| crystal | space group | system | method | remark | κL along a in a single 100 nm grain [W/mK] | intragrain lattice thermal conductivity along b for a grain size of 100 nm [W/mK] | c-axis κph within one 100 nm crystallite [W/mK] |
|---|---|---|---|---|---|---|---|
| Zn4MgTe5 | P3m1, #156 | temp. 300 K | r²SCAN+rVV10 | - | 5.2 | 5.2 | 2.8 |
| Ba6SeS5 | C2/m, #12 | temp. 300 K | r²SCAN+rVV10 | - | 2.9 | 2.7 | 2.9 |
| AuK3Se2 | R-3c, #167 | temp. 300 K | r²SCAN+rVV10 | - | 0.79 | 0.79 | 1.2 |
| TbNaGeO4 | Pnma, #62 | temp. 600 K | DFT (r2SCAN) | - | 1.6 | 2.3 | 1.7 |
| SnAlAgTe4 | I-4, #82 | temp. 300 K | r²SCAN+rVV10 | - | 1.3 | 1.3 | 1.4 |
| CrVO4-type thallic phosphate | - | temp. 300 K | DFT (r2SCAN) | - | 3.2 | 1.7 | 2.5 |
| Na2Zn(SeO4)2·2H2O | P-1, #2 | temp. 300 K | DFT (r2SCAN) | - | 1.8 | 1.5 | 1.1 |
| Al3MnMg2S8 | R-3m, #166 | temp. 300 K | DFT (r2SCAN) | metallic, and in good metals electrons carry most of the heat; the lattice part leaves out scattering by electrons, so may be too high | 4.1 | 4.1 | 3.7 |
| manganese selenogallate | I-42m, #121 | temp. 300 K | DFT (r2SCAN) | - | 5.8 | 5.8 | 2.4 |
| RbAuBr2Cl2 | C2/c | at 300 K | r²SCAN+rVV10 | - | 0.43 | 0.39 | 0.33 |
| NiAs2O4 | P4_2/mbc, #135 | temp. 300 K | r²SCAN+U | - | 3.4 | 3.4 | 6.1 |
| Mn3NiMgO8 | R-3m, #166 | temp. 300 K | r²SCAN+U | - | 13 | 13 | 5.4 |
| Y2O2(CN2) | P-3m1 | at 600 K | DFT (r2SCAN) | - | 4.3 | 4.3 | 2.9 |
| 3R-molybdenum(IV) telluride | - | temp. 600 K | r²SCAN+rVV10 | - | 8.0 | 8.0 | 0.53 |
| BaAl4O7 | C2/c | at 600 K | DFT (r2SCAN) | - | 2.4 | 2.7 | 4.3 |
| VCsS2 | C2/c, #15 | temp. 300 K | r²SCAN+rVV10 | - | 1.2 | 0.58 | 4.5 |